r²SCAN+rVV10 with HSE06 band edges run on GaSb(110) on YNiSb(110), fit 2 finished: valence offset (film less substrate) = -0.0591 eV, conduction offset (film less substrate) = 0.155 eV